compound	symmetry	functional	remark	result
MgSe2Sn2Te	Fmm2	GGA-PBEsol	-	unit-cell volume (24 atoms) 628.7 Å³
CdSe	P63/mmc	PET-OMat-S (machine-learned potential)	-	unit-cell volume 96.25 Å³; number of formula units Z 2
CaGeO4Sr	Cmcm	GGA-PBEsol	doubtful: it relaxed to a cell whose proportions differ from the given one's by over 8%	unit cell volume (28 atoms) 344.6 Å³
Ir2AuZn3	Cmmm	DFT-LDA	-	unit cell volume (Z = 2) 162.7 Å³
AlGe2TaO6	Fm-3m	DFT-LDA	-	unit cell volume 439.1 Å³; number of atoms in the cell 40; volume per atom 10.98 Å³
Ni2S2Tl	I4/mmm	r2SCAN meta-GGA	-	cell volume 183.4 Å³; number of atoms in the cell 10
CNb2Si	R-3m	PET-MAD-S 1.6 (machine-learned potential)	-	unit-cell volume (hexagonal axes, 12 atoms) 168.7 Å³
Co2FeW	Fm-3m	r2SCAN meta-GGA	-	cell volume (16 atoms) 199.0 Å³
Ti3W5	C2	GGA-PBEsol	-	conventional cell volume (16 atoms) 249.8 Å³
AlC2LuZn	P3m1	HSE06 hybrid DFT	-	unit cell volume 61.95 Å³; number of atoms in the cell 5
Co2SnY	Fm-3m	r2SCAN meta-GGA	-	unit-cell volume (Z = 4) 265.5 Å³
AgCu3O2	Cmce	DFT-LDA	-	unit cell volume (24 atoms) 317.1 Å³; volume per atom 13.21 Å³